LDA gives full-Heusler AlAu2Sc a DOS within ~0.2 eV of EF of 0.442 states/eV per atom and a mean Fermi velocity ⟨vF⟩ of 7.059 10⁵ m/s.
optPBE-vdW gives BaAgGaGe2 in I-4m2 a DOS within ~0.2 eV of EF of 0.314 states/eV per atom.
PBEsol gives PdMoNb in P4/nmm a DOS within ~0.2 eV of EF of 0.683 states/eV per atom, a polycrystalline shear modulus in the Voigt-Reuss-Hill approximation of 75.62 GPa, an E_Hill of 204.4 GPa, an elastic stiffness c11 of 319.2 GPa, an elastic stiffness c12 of 203.4 GPa and an elastic stiffness c13 of 175.2 GPa.
WC gives Mo4TaTi in F-43m a DOS within ~0.2 eV of EF of 0.733 states/eV per atom.
MS0 predicts that VNbCl6 in Fm-3m has a DOS within ~0.2 eV of EF of 0.564 states/eV per atom, a spin polarisation in the vicinity of the Fermi level of -99.80 % and a highest spin magnetic moment among all atomic sites of 2.556 Bohr magnetons.
r2SCAN gives SnTe in P42/mmc a DOS within ~0.2 eV of EF of 0.621 states/eV per atom, a Drude ħω_p (rms average over x, y and z) of 4.799 eV, a free-carrier plasma energy in the ab plane of 3.925 eV, an intraband plasma energy for polarisation parallel to the c axis of 6.186 eV, a directionally averaged resistivity–mean free path product of 16.10 10⁻¹⁶ Ω m² and a bulk resistivity × MFP, basal plane of 22.55 10⁻¹⁶ Ω m².
PBEsol predicts that TiSc2O in P63/mmc has a DOS within ~0.2 eV of EF of 0.850 states/eV per atom, a polycrystalline shear modulus in the Voigt-Reuss-Hill approximation of 68.39 GPa, an E_Hill of 170.8 GPa, an elastic stiffness c11 of 215.7 GPa, an elastic stiffness c12 of 71.03 GPa and an elastic stiffness c13 of 53.35 GPa.
vdW-DF2 predicts that A15 PdV3 (sheared by +2.4% between the [110] and [001] axes) has a DOS within ~0.2 eV of EF of 1.637 states/eV per atom.
LAK predicts that PdCo5 in P-3m1 has a DOS within ~0.2 eV of EF of 0.702 states/eV per atom, a spin polarisation in the vicinity of the Fermi level of -64.82 % and a highest spin magnetic moment among all atomic sites of 2.045 Bohr magnetons.
r2SCAN predicts that Ga3Mg in P4/mmm has a DOS within ~0.2 eV of EF of 0.325 states/eV per atom and a mean Fermi velocity ⟨vF⟩ of 13.21 10⁵ m/s.
HSE06 predicts that Mn2CoGe in P4/mmm (-1.5% biaxial strain in the (001) plane) (remark: doubtful: it relaxed to a cell whose proportions differ from the given one's by over 8%) has a DOS within ~0.2 eV of EF of 0.291 states/eV per atom, a spin polarisation in the vicinity of the Fermi level of -12.52 %, a highest spin magnetic moment among all atomic sites of 4.193 Bohr magnetons, a strain energy of 1.934 meV per atom and an avg. in-plane stress (+ = tension) of -1.674 GPa.
r2SCAN gives Sn4CSi3 in Amm2 a DOS within ~0.2 eV of EF of 0.081 states/eV per atom.
PBEsol predicts that AuSr2 in I4/mcm has a DOS within ~0.2 eV of EF of 0.838 states/eV per atom, a polycrystalline shear modulus in the Voigt-Reuss-Hill approximation of 12.78 GPa, an E_Hill of 33.40 GPa, an elastic stiffness c11 of 53.48 GPa, an elastic stiffness c12 of 18.45 GPa and an elastic stiffness c13 of 18.13 GPa.
revTPSS predicts that MoRuIrO6 in P3m1 (-1% biaxial strain in the (0001) plane) has a DOS within ~0.2 eV of EF of 0.298 states/eV per atom, a spin polarisation in the vicinity of the Fermi level of -5.38 % and a highest spin magnetic moment among all atomic sites of 1.643 Bohr magnetons.
r²SCAN+SOC predicts that the β-ThSi2(10-11) surface (10.7 Å thick film) (remark: doubtful) has a DOS within ~0.2 eV of EF of 0.613 states/eV per atom.
PBEsol gives LaEuTi2O6 in P4/mmm (remark: doubtful) a DOS within ~0.2 eV of EF of 0.344 states/eV per atom and a spin polarisation in the vicinity of the Fermi level of 24.85 %.
vdW-DF-cx predicts that PdAu2Cr in P4/mmm has a DOS within ~0.2 eV of EF of 0.645 states/eV per atom, a mean Fermi velocity ⟨vF⟩ of 3.262 10⁵ m/s, a spin polarisation in the vicinity of the Fermi level of 85.32 % and a highest spin magnetic moment among all atomic sites of 3.493 Bohr magnetons.
r2SCAN gives the SnGa2Pt7(1 0 0) surface in I4/mmm (8.1 Å thick film) a DOS within ~0.2 eV of EF of 0.472 states/eV per atom.
PBEsol predicts that HfAgNiAl in P63mc has a DOS within ~0.2 eV of EF of 0.579 states/eV per atom, a polycrystalline shear modulus in the Voigt-Reuss-Hill approximation of 64.67 GPa, an E_Hill of 169.3 GPa, an elastic stiffness c11 of 236.0 GPa, an elastic stiffness c12 of 118.0 GPa and an elastic stiffness c13 of 93.75 GPa.
MVS gives NiAs-type NbS in P63/mmc a DOS within ~0.2 eV of EF of 0.647 states/eV per atom and a mean Fermi velocity ⟨vF⟩ of 5.599 10⁵ m/s.
WC gives AuCuDy2 in Fm-3m (sheared by +4.5% between the [110] and [001] axes) a DOS within ~0.2 eV of EF of 8.224 states/eV per atom, a mean Fermi velocity ⟨vF⟩ of 0.402 10⁵ m/s, a spin polarisation in the vicinity of the Fermi level of -93.61 % and a highest spin magnetic moment among all atomic sites of 4.700 Bohr magnetons.
r2SCAN predicts that a slab cut parallel to the (10-11) plane of Ag2Pd7 (approx. thickness: 11 Å, orientation: {311} (parent cubic basis), substitution: Li for outermost Ag) has a DOS within ~0.2 eV of EF of 1.241 states/eV per atom.
r2SCAN predicts that the (100) surface of PdCuAsO in P4/nmm (3.9 Å film) (remark: doubtful) has a DOS within ~0.2 eV of EF of 0.277 states/eV per atom.
rVV10 predicts that BiSnIn2Ag in P3m1 has a DOS within ~0.2 eV of EF of 0.512 states/eV per atom.